Calculated properties

Crystal & Space group & System & Method & Remark & Enthalpy of formation [eV per atom] \\
\hline
GaLaTeSe & Pm, No. 6 & 4/4 SL & MS-PBEl & doubtful: it includes the strain energy of another functional's geometry & -1.24 \\
Rh6FeCu5O13 & P21, No. 4 & - & r2SCAN+U & - & -0.95 \\
Hf5CN4 & R-3m & - & DFT-r2SCAN & - & -1.75 \\
FeAgLaCaO6 & P1, No. 1 & - & r2SCAN+U & - & -2.10 \\
Nb5S2 & I4/mmm & - & r2SCAN+D4 & - & -0.68 \\
Pd3Mo & I4/mmm, No. 139 & - & DFT-PBEsol & - & -0.09 \\
Rb2NaAgTiSe4 & C222 & - & r2SCAN+D3(BJ) & - & -1.23 \\
MoTl2SCl5 & I4mm, No. 107 & - & r2SCAN+U+rVV10 & - & -1.00 \\